First-principles data

Cs4TeSe (P4/mmm, no. 123); r²SCAN+rVV10; isochoric heat capacity (50 K): 115.8 J/(mol K); isochoric heat capacity (100 K): 139.8 J/(mol K); isochoric heat capacity (200 K): 147.0 J/(mol K); isochoric heat capacity (298 K): 148.2 J/(mol K); isochoric heat capacity (600 K): 149.4 J/(mol K); isochoric heat capacity (1000 K): 149.4 J/(mol K)
V2ReS6 (Cm, no. 8), [010] axis strained by +1.5%, remaining dimensions unchanged; PBEsol+DMFT; electronic heat capacity coefficient γ: 10.134 mJ/(mol K²)
W3CrB2 (Fmm2); r²SCAN; energy above hull: 78 meV/atom; cohesive energy: 6.86 eV/atom; states at Fermi level: 0.63 per eV per atom; unenhanced Sommerfeld coefficient: 8.82 mJ/(mol K²); density: 14.78 g/cm³; formation energy with spin-orbit coupling: -0.225 eV/atom
Ba2ZrTe2S2 (I4/mmm, no. 139); r²SCAN+rVV10; isochoric heat capacity (50 K): 82.6 J/(mol K); isochoric heat capacity (100 K): 130.9 J/(mol K); isochoric heat capacity (200 K): 158.9 J/(mol K); isochoric heat capacity (298 K): 167.3 J/(mol K); isochoric heat capacity (600 K): 172.9 J/(mol K); isochoric heat capacity (1000 K): 173.6 J/(mol K)
ScNiO3 (R3c); PBEsol+DMFT; electronic heat capacity coefficient γ: 16.470 mJ/(mol K²)
ZrTiSbP (P63mc, no. 186); r²SCAN; energy above hull: 9 meV/atom; cohesive energy: 5.22 eV/atom; states at Fermi level: 0.28 per eV per atom; unenhanced Sommerfeld coefficient: 2.68 mJ/(mol K²); density: 6.17 g/cm³; formation energy with spin-orbit coupling: -1.144 eV/atom
infinite-layer SrCuO2 (P4/mmm); PBEsol+DMFT; electronic heat capacity coefficient γ: 2.708 mJ/(mol K²)
selenate jarosite RbFe3(SeO4)2(OH)6; r²SCAN+U; isochoric heat capacity (50 K): 68 J/(mol K); isochoric heat capacity (100 K): 174 J/(mol K); isochoric heat capacity (200 K): 325 J/(mol K); isochoric heat capacity (298 K): 416 J/(mol K); isochoric heat capacity (600 K): 533 J/(mol K); isochoric heat capacity (1000 K): 580 J/(mol K)
Cr(BF4)2 (C2/c, no. 15); r²SCAN+U; isochoric heat capacity (50 K): 47 J/(mol K); isochoric heat capacity (100 K): 94 J/(mol K); isochoric heat capacity (200 K): 151 J/(mol K); isochoric heat capacity (298 K): 188 J/(mol K); isochoric heat capacity (600 K): 241 J/(mol K); isochoric heat capacity (1000 K): 261 J/(mol K)
Sc5Sn3 (P63/mcm, no. 193), element: Sc; a learned potential, harmonic, at constant volume, without any electrons' part, on a structure that the potential relaxed and DFT didn't; harmonic heat capacity at 298 K by a learned potential: 188.0 J/(mol K)
Y2Ni2Rh5Zn (P4/mbm, no. 127); r²SCAN; energy above hull: 84 meV/atom; cohesive energy: 5.09 eV/atom; states at Fermi level: 0.76 per eV per atom; unenhanced Sommerfeld coefficient: 17.9 mJ/(mol K²); density: 9.33 g/cm³
Ag4SiO4 (P42/n); r²SCAN, harmonic; ratio of the lowest phonon gap's upper edge to its lower (1 if there is no gap) by r2SCAN: 1.15; zero-point energy by r2SCAN: 58.4 meV per atom; vibrational entropy at 298 K by r2SCAN: 267.3 J/(mol K)
Cu7In3 with 6 of 28 Cu atoms replaced by Zn and 2 of 12 In atoms by Ga; r²SCAN; volume change on forming from the elements: -9.19 %; heat of formation: -0.0519 eV/atom; energy above competing phases: 0.017 eV/atom
CaLaSeS (R3m); r²SCAN+rVV10; energy above hull: 71 meV/atom; cohesive energy: 5.39 eV/atom; states at Fermi level: 0.41 per eV per atom; unenhanced Sommerfeld coefficient: 3.88 mJ/(mol K²); density: 4.74 g/cm³
Ba2CdRuO6 (C2/m, no. 12); r²SCAN; energy above hull: 6 meV/atom; cohesive energy: 4.84 eV/atom; states at Fermi level: 0.75 per eV per atom; unenhanced Sommerfeld coefficient: 17.7 mJ/(mol K²); density: 6.77 g/cm³
LaPtSi (I41md); r²SCAN; energy above hull: 0.0 meV/atom; cohesive energy: 6.01 eV/atom; states at Fermi level: 0.63 per eV per atom; unenhanced Sommerfeld coefficient: 4.44 mJ/(mol K²); density: 9.02 g/cm³; formation energy with spin-orbit coupling: -1.241 eV/atom